Compound & Symmetry & Method & Result \\
\hline
La$_{2}$Fe$_{2}$Co$_{15}$ & R$\bar{3}$m & r2SCAN & volume of the conventional unit cell (hexagonal axes) 758.1 Å³; number of atoms in the cell 57; volume per atom 13.30 Å³ \\
RbAgFeF$_{6}$ & Pnma & r2SCAN+U & unit cell volume (Z = 4) 581.4 Å³ \\
Y$_{2}$ZnRuO$_{6}$ & P2$_{1}$/m & r2SCAN & unit cell volume (Z = 2) 245.0 Å³; volume per atom 12.25 Å³ \\
La$_{2}$Li$_{2}$HfZrPt$_{4}$ & C222 & r2SCAN & volume of the conventional unit cell 419.8 Å³; number of atoms in the cell 20 \\
BeCo(SeO$_{3}$)$_{2}$ & C2 & r2SCAN+U & cell volume (Z = 4) 510.8 Å³ \\
Ag$_{8}$Cd$_{4}$Si$_{4}$TeS$_{15}$ & Cm & r2SCANh & cell volume V 1454 Å³; number of formula units Z 2 \\
VMoO$_{3}$ & R$\bar{3}$ & r2SCAN+U & unit-cell volume (hexagonal axes, Z = 6) 331.2 Å³ \\
HfZr3O8 & P2 & SevenNet-0 (machine-learned potential) & cell volume 153.9 Å³; number of formula units Z 1; volume per atom 12.82 Å³ \\